First-principles data

Sr2CaAg [Cmcm] by r2SCAN → EFG V_zz (Sr) 1.13 ×10²¹ V/m², Sr quadrupolar asymmetry parameter η_Q 0.15, magnitude of e²qQ/h at the Sr site 8.32 MHz, highest nuclear quadrupole resonance frequency of strontium 1.38 MHz, EFG V_zz (Ca) 1.34 ×10²¹ V/m², Ca quadrupolar asymmetry parameter η_Q 0.36
HfZrNi2Pd2In2 [P-4m2] by r2SCAN → interband imaginary permittivity ε″ at 3 eV 11, interband imaginary permittivity ε″ at 5 eV 8.3
BaPdGa(013) [Pnma] by r2SCAN → vacuum work function 2.56 eV
Cd4HgS3Se2 [Imm2] by r2SCAN → V/N 26.8 Å3/atom
Sr2CdRhO6 [P21/c] by r2SCAN → enthalpy of formation -1.82 eV atom⁻¹
KSb2(PO4)(SO4)2 [P-1] by r2SCAN → electron–LO-phonon coupling constant α_e 7.59, effective LO phonon energy ħω_LO 47 meV
CrUS4 [P2/m] by r2SCAN+rVV10 shifted to the HSE06 gap → theoretical optical absorption onset relative to E_g 0.78 eV, direct optical absorption onset E_onset at 10 μm⁻¹ 2.60 eV, α_dir(589 nm) 0.28 per μm, theoretical maximum power conversion efficiency of a 0.5 μm thick solar cell from direct absorption 12.2 %
Cs2KBiF6 [Fm-3m], electrons by r2SCAN+SOC (remark: The electrons are so heavy that they may hop rather than move in bands, which the calculation assumes) → S (600 K, doping 1e+18 cm⁻³) -776 μV K⁻¹, S (600 K, doping 1e+19 cm⁻³) -577 μV K⁻¹, S (600 K, doping 1e+20 cm⁻³) -378 μV K⁻¹, S (600 K, doping 1e+21 cm⁻³) -175 μV K⁻¹